Computed values

crystal, symmetry, system, method, remark, result
orthorhombic tin monoxide, Cmce, electrons in the conduction band, r²SCAN + SOC, -, thermopower S with 1e+18 carriers/cm³ at 300 K -482 μV/K; thermopower S with 1e+19 carriers/cm³ at 300 K -287 μV/K; thermopower S with 1e+20 carriers/cm³ at 300 K -116 μV/K; thermopower S with 1e+21 carriers/cm³ at 300 K -32 μV/K
monoclinic Ba3Al10GeO20, C2/m, "(010) face, top layer 2 O, then 2 Al", DFT (r2SCAN), -, height of occupied surface states above the valence-band maximum (VBM) 0.57 eV; unoccupied surface-state position below the conduction band edge 0.87 eV; isotropic surface stress f (tensile positive) -0.9 N/m
rock-salt ScS, Fm-3m, -, DFT (r2SCAN), -, average atomic basin volume of scandium from Bader analysis 10.7 Å3; average atomic basin volume of sulfur from Bader analysis 24.6 Å3
Cs2PdIrO4, Amm2, -, hybrid DFT (HSE06), -, calculated Eg (direct) 2.60 eV
monoclinic ordered K1.5Na0.5ZnSn, Pm, -, DFT (r2SCAN), -, 5p-projected electron count per Sn site in the occupied bands 4.0; band center ε_5p − E_VBM of occupied Sn states -1.29 eV
tetragonal carbon diselenide, P4_2/mnm, under +1.5% shear between [110] and [001], rev-vdW-DF2, -, electron band mass 1.24 mₑ
amorphous AlSiBOx (Al:Si:B = 61:25:14), -, -, r²SCAN+rVV10, a learned potential made the glass, density d 2.72 g/cm³
monoclinic barium silver chromium selenide (BaAgCrSe3), P2_1/m, 300 K, DFT (r2SCAN), -, phonon frequency below which 50% of the heat is carried for a grain size of 100 nm 33 cm⁻¹; phonon frequency below which 90% of the heat is carried for a grain size of 100 nm 141 cm⁻¹
CaRh6Sb4, P-6m2, -, DFT (r2SCAN), -, calculated E_gap 0.00 eV
monoclinic germanium monosulfide, P2_1/m, -, r²SCAN+rVV10, -, elastic tensor component C11 50.3 GPa; elastic tensor component C12 15.0 GPa; elastic tensor component C13 11.3 GPa; elastic tensor component C22 119 GPa; elastic tensor component C23 8.1 GPa; elastic tensor component C33 40.9 GPa
tetragonal barium samarium copper oxide (Ba4Sm2Cu2O9), P-4n2, -, DFT (r2SCAN), -, heat of formation -2.65 eV atom⁻¹
hexagonal zirconium silicide (Zr3Si5), P-62m, -, hybrid DFT (HSE06), -, heat of formation -0.62 eV atom⁻¹
tetragonal magnesium aluminum selenide (MgAl2Se4), I-42m, -, hybrid DFT (HSE06), -, calculated E_gap 3.12 eV
orthorhombic LGSe, Pmc2_1, (010) face, r²SCAN+rVV10, -, VBM depth below vacuum 5.50 eV
perovskite Ti3AlC, -, -, LDA (VWN), -, mean density of states in a window of roughly ±0.4 eV centred on EF 0.691 states/eV per atom
V4SbTe3, P63/mmc, -, r²SCAN+rVV10, -, energy gain ΔE of the spin-spiral (SS) state vs. the lowest collinear state 0.0 meV per magnetic atom; turn angle per unit length of the magnetic spiral 0 ° per nm; angular deviation δθ from collinearity for the nearest twisted spin pair in the magnetic spiral 0.00 degrees; proportion of the spin-twist energy penalty cancelled by competing interactions 10 %
tetragonal praseodymium iron silicide (PrFeSi), P4/nmm, -, DFT (r2SCAN), 4f moments left out, magnetic moment 0.00 μB/atom
orthorhombic Ag2TiSeTe2, Cmc2_1, -, optB88-vdW, doubtful: it includes the strain energy of another functional's geometry, heat of formation -0.35 eV atom⁻¹
rhombohedral aluminum hafnium nitride (Al2Hf5N3), R-3m, -, DFT (r2SCAN), -, calculated E_gap 0.00 eV
monoclinic sodium selenite, P2_1/c, -, DFT (r2SCAN), without LO-TO splitting, highest-frequency Γ mode without LO–TO splitting 788 cm⁻¹
triclinic KSb2Se4, P-1, "(10-1) face, top layer K, then Se, from the bulk band edges", r²SCAN+rVV10, -, E_vac − E_CBM 2.99 eV
rhombohedral chromium(III) chloride, R-3c, in the unit cell of MoCl3, PBEsol+DMFT, -, long-time d-shell moment in the paramagnet (maximum over sites) 3.074 μB; largest instantaneous d-shell magnetic moment 3.229 μB
Mg8Rh2Ag, C2/m, -, DFT (r2SCAN), "metallic, and in good metals electrons carry most of the heat", "ratio of bulk modulus to shear modulus 2.46; speed of sound (longitudinal) 4.74 km/s; S-wave velocity VS 2.43 km/s; mean sound velocity vm 2.73 km/s; Debye temperature θD 308 K; κL,min 0.77 W/(m·K)"
monoclinic thallium copper tantalum sulfide (Tl3Cu3Ta2S8), C2, -, r²SCAN+rVV10 with HSE06 band edges, only lower bounds, Fermi-level limit for hole doping measured upward from the top of the valence band 0.24 eV; n-type doping limit below the CBM 0.67 eV